Simulation summary

r²SCAN run on Sc6P2S3 (space group C2/m) finished: partial DOS of Sc 3d states at E_F per eV and Sc atom = 0.73, partial DOS of P 3p states at E_F per eV and P atom = 0.070, partial DOS of S 3p states at E_F per eV and S atom = 0.041
HSE06 + SOC run on silver magnesium tin selenide (Ag2MgSnSe4) (space group I-4, No. 82), p-type carriers finished: S (300 K, doping 1e+18 cm⁻³) = 458 μV/K, S (300 K, doping 1e+19 cm⁻³) = 271 μV/K, S (300 K, doping 1e+20 cm⁻³) = 135 μV/K, S (300 K, doping 1e+21 cm⁻³) = 56 μV/K
r²SCAN+rVV10 run on UBr2F2 (space group C2/m, No. 12) finished: m_e* = 15.00 m₀
r²SCAN run on manganese indium aluminum sulfide (MnIn2AlS6) (space group C2/c, No. 15), evaluated at temperature T = 300 K finished: third- to second-order force ratio F_3/F_2 in percent at classical thermal displacements = 19, four-phonon percentage of the total scattering rate of heat-carrying phonons = 16, coherence contribution to lattice thermal conductivity in percent = 14
HSE06 run on lithium vanadium selenide (LiVSe2) (space group R3m, No. 160), +0.75% isotropic strain within the (0001) plane finished: computed energy band gap = 0.75 eV
r²SCAN run on Ca-Ni-Ga compound CaNi2Ga2 (space group P4/nmm, No. 129) finished: bulk modulus B = 97 GPa
r²SCAN run on calcium indium nitride (Ca6InN5) (space group P6_3/mcm, No. 193) finished: E_hull = 70 meV atom⁻¹, cohesive energy (E_coh) = 4.04 eV per atom, crystal density = 3.18 g/cm^3
r²SCAN+rVV10 run on Y-Ni-Cu-Al compound Y3Ni2CuAl3 (space group P-62m, No. 189) finished: E_form = -0.56 eV per atom